PET-OMat-S (machine-learned potential) run on Ir5WV4 (P4/mmm) finished: G_VRH = 132.5 GPa, Young's modulus (Voigt–Reuss–Hill average) = 341.2 GPa, elastic stiffness constant C11 = 493.9 GPa, elastic stiffness constant C12 = 108.7 GPa, elastic stiffness constant C13 = 199.2 GPa, elastic stiffness constant C33 = 407.3 GPa
SevenNet-0 (machine-learned potential) run on BiBeNa (P4/nmm) finished: G_VRH = 7.45 GPa, Young's modulus (Voigt–Reuss–Hill average) = 19.84 GPa, elastic stiffness constant C11 = 35.98 GPa, elastic stiffness constant C12 = 19.41 GPa, elastic stiffness constant C13 = 14.51 GPa, elastic stiffness constant C33 = 19.61 GPa
GFN1-xTB (tight binding) run on Cu7Au (P-6m2) finished: G_VRH = 20.06 GPa, Young's modulus (Voigt–Reuss–Hill average) = 55.57 GPa, elastic stiffness constant C11 = 110.5 GPa, elastic stiffness constant C12 = 70.28 GPa, elastic stiffness constant C13 = 63.36 GPa, elastic stiffness constant C33 = 112.4 GPa
PET-OMat-S (machine-learned potential) run on Ga2AlZr6N3 (C2/m) finished: G_VRH = 63.78 GPa, Young's modulus (Voigt–Reuss–Hill average) = 163.8 GPa, maximum zone-centre vibrational frequency of the computational cell = 503.4 cm⁻¹, mixing energy relative to Zr2GaN and Zr2AlN in the R-3m structure = 4.659 meV per atom, Poisson's ratio νH in the Hill approximation = 0.284, vL (polycrystal) = 5.749 km s⁻¹
r²SCAN run on PbSi2Ge3 (C222_1) finished: G_VRH = 47.70 GPa, Young's modulus (Voigt–Reuss–Hill average) = 115.8 GPa, Poisson's ratio νH in the Hill approximation = 0.213, vL (polycrystal) = 4.871 km s⁻¹, transverse sound velocity vt of the polycrystalline aggregate = 2.940 km s⁻¹, elastic Debye temperature θD = 334.9 K
MACE-MPA-0 (machine-learned potential) run on InY2SbO7 (Ama2) finished: G_VRH = 80.07 GPa, Young's modulus (Voigt–Reuss–Hill average) = 203.9 GPa, Poisson's ratio νH in the Hill approximation = 0.273, vL (polycrystal) = 6.545 km s⁻¹, transverse sound velocity vt of the polycrystalline aggregate = 3.655 km s⁻¹, elastic Debye temperature θD = 511.9 K
Stillinger-Weber (force field) run on ordered Cd0.8Zn0.2Te (I-4) finished: G_VRH = 20.21 GPa, Young's modulus (Voigt–Reuss–Hill average) = 52.70 GPa, elastic stiffness constant C11 = 68.88 GPa, elastic stiffness constant C12 = 31.32 GPa, elastic stiffness constant C13 = 34.01 GPa, elastic stiffness constant C33 = 65.70 GPa
PET-MAD-S 1.6 (machine-learned potential) run on Al8Pt6Si (R-3) finished: G_VRH = 74.58 GPa, Young's modulus (Voigt–Reuss–Hill average) = 191.1 GPa, elastic stiffness constant C11 = 238.8 GPa, elastic stiffness constant C12 = 97.13 GPa, elastic stiffness constant C13 = 95.65 GPa, elastic stiffness constant C33 = 258.2 GPa
PET-MAD-S 1.6 (machine-learned potential) run on zinc germanium dinitride (ZnGeN2) (R3m) finished: G_VRH = 88.44 GPa, Young's modulus (Voigt–Reuss–Hill average) = 224.0 GPa, elastic stiffness constant C11 = 304.1 GPa, elastic stiffness constant C12 = 108.0 GPa, elastic stiffness constant C13 = 71.25 GPa, elastic stiffness constant C33 = 327.1 GPa
PET-OMat-S (machine-learned potential) run on Ni2PdPtCo4 (Cmmm), at 10 gigapascals finished: G_VRH = 123.8 GPa, Young's modulus (Voigt–Reuss–Hill average) = 309.0 GPa, Poisson's ratio νH in the Hill approximation = 0.248, vL (polycrystal) = 5.554 km s⁻¹, transverse sound velocity vt of the polycrystalline aggregate = 3.213 km s⁻¹, elastic Debye temperature θD = 472.7 K
MACE-MPA-0+D3(BJ) (machine-learned potential) run on ordered Sc0.375Ga0.625N (I-4m2) finished: G_VRH = 58.69 GPa, Young's modulus (Voigt–Reuss–Hill average) = 155.5 GPa, maximum zone-centre vibrational frequency of the computational cell = 650.2 cm⁻¹, mixing energy relative to ScN and GaN in the F-43m structure = 81.76 meV per atom, Poisson's ratio νH in the Hill approximation = 0.325, vL (polycrystal) = 6.744 km s⁻¹
GGA-PBEsol run on CdSr5O6 (C2/m) finished: G_VRH = 51.45 GPa, Young's modulus (Voigt–Reuss–Hill average) = 131.4 GPa, Poisson's ratio νH in the Hill approximation = 0.277, vL (polycrystal) = 5.481 km s⁻¹, transverse sound velocity vt of the polycrystalline aggregate = 3.042 km s⁻¹
GGA-PBEsol run on TlHg2LiSe2S2 (C2) finished: G_VRH = 13.37 GPa, Young's modulus (Voigt–Reuss–Hill average) = 36.18 GPa, maximum zone-centre vibrational frequency of the computational cell = 382.5 cm⁻¹, mixing energy relative to LiHg2TlS4 and LiHg2TlSe4 in the I-42m structure = 1.115 meV per atom, Poisson's ratio νH in the Hill approximation = 0.353, vL (polycrystal) = 2.968 km s⁻¹
PET-OMAD-S (machine-learned potential) run on AgPt (P-6m2) finished: G_VRH = 55.99 GPa, Young's modulus (Voigt–Reuss–Hill average) = 152.2 GPa, elastic stiffness constant C11 = 321.0 GPa, elastic stiffness constant C12 = 147.8 GPa, elastic stiffness constant C13 = 110.6 GPa, elastic stiffness constant C33 = 256.8 GPa
MACE-MPA-0 (machine-learned potential) run on CrNb3Ti2N6 (P3m1) finished: G_VRH = 111.3 GPa, Young's modulus (Voigt–Reuss–Hill average) = 295.0 GPa, elastic stiffness constant C11 = 433.8 GPa, elastic stiffness constant C12 = 191.4 GPa, elastic stiffness constant C13 = 233.4 GPa, elastic stiffness constant C33 = 347.8 GPa
GGA-PBEsol run on SnAlBa2P (P2_1/m) finished: G_VRH = 16.42 GPa, Young's modulus (Voigt–Reuss–Hill average) = 41.36 GPa, Poisson's ratio νH in the Hill approximation = 0.259, vL (polycrystal) = 3.370 km s⁻¹, transverse sound velocity vt of the polycrystalline aggregate = 1.921 km s⁻¹, elastic Debye temperature θD = 196.8 K
MACE-MPA-0 (machine-learned potential) run on Ga2AlFe6B6 (C2/m) finished: G_VRH = 119.9 GPa, Young's modulus (Voigt–Reuss–Hill average) = 297.9 GPa, maximum zone-centre vibrational frequency of the computational cell = 873.0 cm⁻¹, mixing energy relative to Fe2AlB2 and Fe2GaB2 in the Cmmm structure = 4.916 meV per atom, Poisson's ratio νH in the Hill approximation = 0.242, vL (polycrystal) = 7.059 km s⁻¹
Stillinger-Weber (force field) run on CdHg5Se2Te4 (C2) finished: G_VRH = 16.67 GPa, Young's modulus (Voigt–Reuss–Hill average) = 44.55 GPa, maximum zone-centre vibrational frequency of the computational cell = 220.4 cm⁻¹, mixing energy relative to Hg3SeTe2 and Cd3SeTe2 in the I-4m2 structure = -4.447 meV per atom, Poisson's ratio νH in the Hill approximation = 0.336, vL (polycrystal) = 2.947 km s⁻¹
MACE-MPA-0 (machine-learned potential) run on rubidium ozonide (RbO3) (P2_1) (remark: doubtful: it relaxed to a cell whose proportions differ from the given one's by over 8%) finished: G_VRH = 9.15 GPa, Young's modulus (Voigt–Reuss–Hill average) = 23.67 GPa, Poisson's ratio νH in the Hill approximation = 0.293, vL (polycrystal) = 3.318 km s⁻¹, transverse sound velocity vt of the polycrystalline aggregate = 1.795 km s⁻¹, elastic Debye temperature θD = 221.6 K
PET-OMat-S+D3(BJ) (machine-learned potential) run on RbZn4P3 (R-3m) finished: G_VRH = 30.99 GPa, Young's modulus (Voigt–Reuss–Hill average) = 78.34 GPa, elastic stiffness constant C11 = 115.7 GPa, elastic stiffness constant C12 = 42.61 GPa, elastic stiffness constant C13 = 27.03 GPa, elastic stiffness constant C33 = 83.56 GPa
MACE-MPA-0 (machine-learned potential) run on TiTa5Nb6 (Immm) finished: G_VRH = 17.83 GPa, Young's modulus (Voigt–Reuss–Hill average) = 51.59 GPa, maximum zone-centre vibrational frequency of the computational cell = 188.6 cm⁻¹, Poisson's ratio νH in the Hill approximation = 0.446, vL (polycrystal) = 3.998 km s⁻¹, transverse sound velocity vt of the polycrystalline aggregate = 1.245 km s⁻¹
SevenNet-0 (machine-learned potential) run on Mg2HfAsO6 (R3) finished: G_VRH = 54.63 GPa, Young's modulus (Voigt–Reuss–Hill average) = 136.7 GPa, elastic stiffness constant C11 = 195.1 GPa, elastic stiffness constant C12 = 71.95 GPa, elastic stiffness constant C13 = 39.45 GPa, elastic stiffness constant C33 = 147.3 GPa
PET-MAD-S 1.6 (machine-learned potential) run on BaPt2Zn3 (P6/mmm) finished: G_VRH = 40.81 GPa, Young's modulus (Voigt–Reuss–Hill average) = 106.4 GPa, elastic stiffness constant C11 = 120.5 GPa, elastic stiffness constant C12 = 50.86 GPa, elastic stiffness constant C13 = 85.45 GPa, elastic stiffness constant C33 = 174.4 GPa
GGA-PBEsol run on CdTeO4 (Pmn21) finished: G_VRH = 18.78 GPa, Young's modulus (Voigt–Reuss–Hill average) = 49.61 GPa, Poisson's ratio νH in the Hill approximation = 0.321, vL (polycrystal) = 3.524 km s⁻¹, transverse sound velocity vt of the polycrystalline aggregate = 1.809 km s⁻¹
MACE-MPA-0 (machine-learned potential) run on Pt7Co2 (Fmmm) finished: G_VRH = 85.66 GPa, Young's modulus (Voigt–Reuss–Hill average) = 231.2 GPa, Poisson's ratio νH in the Hill approximation = 0.349, vL (polycrystal) = 4.473 km s⁻¹, transverse sound velocity vt of the polycrystalline aggregate = 2.152 km s⁻¹, elastic Debye temperature θD = 293.4 K
EAM (force field) run on Pd2AgCu3 (Fddd) finished: G_VRH = 33.56 GPa, Young's modulus (Voigt–Reuss–Hill average) = 93.37 GPa, ΔE relative to I4/mmm = -10.14 meV per atom, Poisson's ratio νH in the Hill approximation = 0.391, vL (polycrystal) = 4.295 km s⁻¹, transverse sound velocity vt of the polycrystalline aggregate = 1.815 km s⁻¹
SevenNet-0 (machine-learned potential) run on NiIr2W (I4/mmm) finished: G_VRH = 74.80 GPa, Young's modulus (Voigt–Reuss–Hill average) = 206.4 GPa, elastic stiffness constant C11 = 348.5 GPa, elastic stiffness constant C12 = 272.1 GPa, elastic stiffness constant C13 = 257.6 GPa, elastic stiffness constant C33 = 313.9 GPa
MACE-MPA-0 (machine-learned potential) run on AlCaSr2 (P4mm) finished: G_VRH = 13.79 GPa, Young's modulus (Voigt–Reuss–Hill average) = 33.82 GPa, elastic stiffness constant C11 = 41.07 GPa, elastic stiffness constant C12 = 7.68 GPa, elastic stiffness constant C13 = 14.88 GPa, elastic stiffness constant C33 = 28.78 GPa
MACE-MPA-0 (machine-learned potential) run on Sc4O5 (I4/m) finished: G_VRH = 72.55 GPa, Young's modulus (Voigt–Reuss–Hill average) = 181.6 GPa, elastic stiffness constant C11 = 211.0 GPa, elastic stiffness constant C12 = 38.22 GPa, elastic stiffness constant C13 = 88.88 GPa, elastic stiffness constant C33 = 271.8 GPa
MACE-MPA-0 (machine-learned potential) run on NiRu2 (I4/mmm) finished: G_VRH = 130.8 GPa, Young's modulus (Voigt–Reuss–Hill average) = 334.4 GPa, elastic stiffness constant C11 = 448.0 GPa, elastic stiffness constant C12 = 124.9 GPa, elastic stiffness constant C13 = 188.4 GPa, elastic stiffness constant C33 = 359.8 GPa
PET-OMat-S (machine-learned potential) run on AlCu2AgO4 (I-42m) finished: G_VRH = 29.10 GPa, Young's modulus (Voigt–Reuss–Hill average) = 80.07 GPa, elastic stiffness constant C11 = 214.2 GPa, elastic stiffness constant C12 = 134.9 GPa, elastic stiffness constant C13 = 102.7 GPa, elastic stiffness constant C33 = 86.76 GPa
PET-OMat-S (machine-learned potential) run on Nb2ZnLaO7Cl (P4/mmm) finished: G_VRH = 47.94 GPa, Young's modulus (Voigt–Reuss–Hill average) = 128.7 GPa, elastic stiffness constant C11 = 237.4 GPa, elastic stiffness constant C12 = 38.30 GPa, elastic stiffness constant C13 = 108.5 GPa, elastic stiffness constant C33 = 264.8 GPa